compound  space group  system  method  remark  result
ScTmGe2O7  C2, #5  -  r2SCAN meta-GGA  -  E(VB) − E(VB−1) 0.06 eV
IrFeSrO6  P312, #149  -  r2SCAN+U  -  distance to the convex hull 46 meV/atom; ρ_calc 5.85 g/cc; heat of formation with spin-orbit effects included -1.590 eV atom⁻¹
NbCrS5  P21/m, #11  temperature: 600 K  r2SCAN+rVV10  -  median group velocity v_g of the heat carriers in the direction of maximum thermal conductivity 2.3 km/s; κ-weighted median phonon lifetime for transport along the most conductive direction 5.4 ps
O-Si glass (33.3 at.% Si, balance O)  -  In substituting for Si, mean over defect sites, Fermi level at the valence band maximum, referenced to elemental Si and tetragonal In  r2SCAN meta-GGA  the same calculation in HSE06 failed its lab check; a learned potential made the glass  E_f (q = 0) 7.49 eV; E_f (q = -1) 8.65 eV; E_f (q = -2) 15.40 eV
Zn2Cr3N  P4132, #213  -  r2SCAN with spin–orbit coupling  -  spin part of the magnetisation 0.48 T
Ru3Ba6O14  P3, #143  -  HSE06 hybrid DFT  -  computed energy gap 0.3 eV
Sb2SiTe4  R-3m, #166  p-type conduction  HSE06 with spin–orbit coupling  -  Seebeck coefficient S at room temperature and doping concentration 1e+18 cm⁻³ 226 uV/K; Seebeck coefficient S at room temperature and doping concentration 1e+19 cm⁻³ 168 uV/K; Seebeck coefficient S at room temperature and doping concentration 1e+20 cm⁻³ 126 uV/K; Seebeck coefficient S at room temperature and doping concentration 1e+21 cm⁻³ 37 uV/K
Sn2Ge2Sb5  P-3m1, #164  -  r2SCAN+rVV10  -  ρ_calc 6.15 g/cc; energy above the lowest-energy combination of other phases 24 meV/atom; energy of cohesion 3.21 eV atom⁻¹; Fermi-level density of states 0.03 per eV per atom
MgY3  P4/mmm, #123  -  r2SCAN meta-GGA  -  formation energy 0.0 eV atom⁻¹
PdBa2Ge6  P-3m1, #164  -  r2SCAN meta-GGA  -  G 22.5 GPa; Young's modulus 56.3 GPa; Poisson's ratio ν 0.25; ρ_calc 6.20 g/cc; bulk modulus (K) 34.8 GPa; elastic anisotropy (universal index) 0.81
RhSc2GeSi  C2/m, #12  -  r2SCAN meta-GGA  -  free-carrier plasma energy without interband screening 2.60 eV; smallest principal value of unscreened ħω_p 2.13 eV; energy of the lowest-lying plasmon 17.16 eV; total solar absorptance of an opaque surface 50 %; luminous transmittance T_lum for a 10 nm thin film 27 %; hyperbolic spectral bandwidth Δ(ħω) 0.00 eV
B20 cobalt monosilicide  P213, #198  Be substituting for Si, doped with 25% beryllium  SOGGA  doubtful: the moment doesn't fit the electron count, so bands are partly filled on this k-mesh  computed HOMO-LUMO gap 0.000 eV